* W2Sb3O9(BO3) (P1): r2SCAN crystal density 5.65 g cm⁻³, decomposition energy ΔE_d (compound minus competing phases) 52 meV atom⁻¹, cohesive energy 5.48 eV atom⁻¹
* As2TeSe2 (Cm): r2SCAN+D4 crystal density 4.90 g cm⁻³, decomposition energy ΔE_d (compound minus competing phases) 50 meV atom⁻¹
* BaLaO(BO3) (P-6m2): r2SCAN crystal density 5.27 g cm⁻³, decomposition energy ΔE_d (compound minus competing phases) -2 meV atom⁻¹, cohesive energy 6.63 eV atom⁻¹
* Sb(OH)F2 (Cc): r2SCAN crystal density 4.17 g cm⁻³, decomposition energy ΔE_d (compound minus competing phases) 40 meV atom⁻¹, cohesive energy 3.74 eV atom⁻¹
* V15Bi (Pm-3m): PBEsol crystal density 7.42 g cm⁻³, N(E_F) 1.27 per eV per atom
* Na2Pt2B (P4/mbm): r2SCAN crystal density 9.29 g cm⁻³, decomposition energy ΔE_d (compound minus competing phases) -68 meV atom⁻¹, cohesive energy 4.36 eV atom⁻¹, N(E_F) 0.15 per eV per atom
* OsAu2Be3 (P4/mmm): r2SCAN crystal density 13.95 g cm⁻³, cohesive energy 4.52 eV atom⁻¹, N(E_F) 0.31 per eV per atom
* CaPt3B (Pm-3m): r2SCAN+rVV10 crystal density 13.59 g cm⁻³, decomposition energy ΔE_d (compound minus competing phases) 153 meV atom⁻¹, cohesive energy 6.01 eV atom⁻¹, N(E_F) 0.87 per eV per atom